First-principles data

r²SCAN run on Zr5Bi3N (space group P63/mcm, no. 193) finished: field gradient Vzz (Bi) = -36.1 ×10²¹ V/m², field gradient's asymmetry (Bi) = 0.78, quadrupole coupling size (Bi) = 368 MHz, highest NQR line (Bi) = 58.2 MHz, field gradient Vzz (N) = -0.39 ×10²¹ V/m², field gradient's asymmetry (N) = 0.00
r2SCAN+rVV10 run on Ba2TiSe3S (space group Immm, no. 71) finished: field gradient Vzz (Ba) = -1.08 ×10²¹ V/m², field gradient's asymmetry (Ba) = 0.56, quadrupole coupling size (Ba) = 6.18 MHz, highest NQR line (Ba) = 3.24 MHz, field gradient Vzz (Ti) = -1.69 ×10²¹ V/m², field gradient's asymmetry (Ti) = 0.20
r²SCAN run on BaLa2Ag3 (space group P4/mmm) finished: field gradient Vzz (Ba) = -5.99 ×10²¹ V/m², field gradient's asymmetry (Ba) = 0.00, quadrupole coupling size (Ba) = 34.2 MHz, highest NQR line (Ba) = 17.1 MHz, field gradient Vzz (La) = 3.78 ×10²¹ V/m², field gradient's asymmetry (La) = 0.00
r²SCAN run on Nb5VSb2 (space group P-4m2) finished: field gradient Vzz (V) = -1.71 ×10²¹ V/m², field gradient's asymmetry (V) = 0.00, quadrupole coupling size (V) = 2.15 MHz, highest NQR line (V) = 0.461 MHz, field gradient Vzz (Sb) = 2.78 ×10²¹ V/m², field gradient's asymmetry (Sb) = 0.17